Computed values

r2SCAN run on Ni12Tb2As7 (P-6) finished: avg. Bader vol. (Tb) = 15.7 Å³, avg. Bader vol. (Ni) = 11.6 Å³, avg. Bader vol. (As) = 16.4 Å³
HSE06 run on MoTeSe (R3m) finished: electronic dielectric constant = 14.1, refractive index n = 3.76, linear birefringence = 1.448, sub-gap reflectivity R = 0.336, electronic polarisability = 13.4 Å³ per formula unit
r²SCAN+rVV10 shifted to the HSE06 gap run on C5H5BrN2 (P21/c) finished: energy at which direct absorption first reaches 1 per micrometre = 4.16 eV, calculated offset of the absorption onset above the band gap = 0.03 eV, energy at which direct absorption first reaches 10 per micrometre = 4.20 eV, direct contribution to the absorption coefficient at 589 nm = 0.00 per μm, ideal solar cell efficiency for a 0.5 μm thick absorber with direct absorption only = 0.0 %
r2SCAN run on In2AgIr2La5 (P4/mbm) finished: Fermi-level DOS including spin-orbit effects = 0.54 per eV per atom
r²SCAN with the gap of HSE06, with independent particles run on HgAg4Ge2S7 (Cc) finished: 532 nm k value of the film = 0.28, film refractive index at 532 nm = 2.88
r²SCAN+rVV10 run on C18H12F4N2S2 (P21/c) finished: average net Bader charge per C atom = 0.20 e, average net Bader charge per H atom = 0.08 e, average net Bader charge per N atom = -1.22 e, average net Bader charge per S atom = 0.27 e, average net Bader charge per F atom = -0.68 e
r²SCAN+rVV10 run on Ta2MnS6 (P-1) finished: shear modulus = 17.4 GPa, modulus of elasticity = 44.7 GPa, lateral contraction ratio ν = 0.28, D_calc = 5.31 g/cm3, bulk modulus of elasticity = 28.1 GPa, elastic anisotropy index Aᵁ = 6.9
r2SCAN run on Cr3NiCu2Se8 (R-3m) finished: max. atomic-sphere spin moment ms = 2.82 μB
r2SCAN run on Mg2ZnMoN4 (I-42m), at 300 K finished: frequency at 50% cumulative lattice thermal conductivity = 76 cm⁻¹, frequency at 90% cumulative lattice thermal conductivity = 185 cm⁻¹
r2SCAN run on Ga3InNP2As (Pmm2), -3% biaxial strain in the (001) plane finished: lowest optical-branch frequency at the BZ center (negative for an imaginary mode) = 74.63 cm⁻¹
r2SCAN run on La8Ti2Nb2W12O51 (P-3) finished: shear modulus = 97 GPa, modulus of elasticity = 251 GPa
r2SCAN run on TaLaN2O(010) surface (Pbcm), 11.2 Å film finished: calculated band gap = 1.93 eV; vs lab value: bulk TaLaN2O (phase not stated): optical gap 2.0 eV (powder, diffuse reflectance onset)
PBEsol run on ScSe4 (P4/mcc) finished: lowest optical-branch frequency at the BZ center (negative for an imaginary mode) = 72.62 cm⁻¹
r2SCAN run on In4NAs2Bi (P3m1) (remark: without LO-TO splitting) finished: top zone-centre optical mode = 494 cm⁻¹
r2SCAN run on GaAg3Ba4 (Pmm2) finished: 11 component of the elastic stiffness tensor in Voigt notation = 31.1 GPa, 12 component of the elastic stiffness tensor in Voigt notation = 20.7 GPa, 13 component of the elastic stiffness tensor in Voigt notation = 18.1 GPa, 22 component of the elastic stiffness tensor in Voigt notation = 43.4 GPa, 23 component of the elastic stiffness tensor in Voigt notation = 15.2 GPa, 33 component of the elastic stiffness tensor in Voigt notation = 29.5 GPa
r2SCAN run on CoLa4Ca (P21/m) finished: principal EFG component Vzz at the Ca site = 0.60 ×10²¹ V/m², EFG asymmetry (Ca) = 0.68, absolute value of eQV_zz/h at the calcium nucleus = 0.591 MHz, highest-frequency Ca NQR line = 0.120 MHz, principal EFG component Vzz at the Co site = 4.38 ×10²¹ V/m², EFG asymmetry (Co) = 0.10
r2SCAN run on RhLaBN (P4/nmm) finished: plasma energy ħω_p = 3.9 eV, rms electron speed at EF = 0.64 ×10⁶ m/s, ω_log = 26 meV, Allen–Dynes root-mean-square phonon frequency ω2 = 44 meV, product λ⟨ω²⟩ of electron-phonon coupling strength and mean-square phonon energy = 560 meV², phonon energy ħω where cumulative λ(ω) reaches λ/2 = 24 meV
r2SCAN run on RhLa2CaO6 (P21/c) finished: shortest Rh–O bond length = 1.99 Å, shortest Ca–O bond length = 2.27 Å, shortest La–O bond length = 2.40 Å
r²SCAN+rVV10 shifted to the HSE06 gap run on HgPb2I4 (R-3m) finished: zero-frequency electronic refractive index = 2.50, electronic dielectric constant = 6.25, index of refraction at 589 nm = 2.74, birefringence in the long-wavelength limit = 0.022, double refraction for 589 nm light = 0.039, energy at which direct absorption first reaches 1 per micrometre = 2.82 eV
HSE06 + spin-orbit coupling run on CuScTe2 (C2/m) finished: zero-doping Seebeck coefficient at 300 K in the third most conductive principal direction = 296 μV K⁻¹, zero-doping Seebeck coefficient at 600 K in the third most conductive principal direction = 135 μV K⁻¹, zero-doping Seebeck coefficient at 900 K in the third most conductive principal direction = 317 μV K⁻¹
PBEsol+DMFT run on Al2Pt2CoCrTi2 (P4mm) finished: largest lasting magnetic moment of any d shell in the paramagnetic regime = 0.566 μB, largest instantaneous d-electron local moment = 1.889 μB, quasiparticle mass enhancement factor m*/mb = 1.522
r²SCAN+D3(BJ) run on AuAg8In3 (P3m1) (remark: doubtful) finished: DOS near EF (about ±0.4 eV) = 0.227 states/eV per atom
r2SCAN run on BaZrF6 (Fm-3m), -0.75% biaxial strain in the (110) plane finished: optical transition energy (median) = 12.56 eV, E(ε) − E(0) = 0.809 meV atom⁻¹, mean in-plane stress σ∥ (positive = tensile) = -0.502 GPa
r2SCAN run on Sc3C2Ge (P63/mmc), -0.75% biaxial strain in the (11-20) plane finished: calculated band gap = 0.00 eV